- Mn2Pt5Ga [Pbam]: r²SCAN relative change in magnetic moment per unit volumetric strain, (dM/M)/(dV/V) 0.35, bulk modulus under hydrostatic loading 205 GPa
- Y3Fe2Al4 [P-1]: r²SCAN relative change in magnetic moment per unit volumetric strain, (dM/M)/(dV/V) 0.74, bulk modulus under hydrostatic loading 82.0 GPa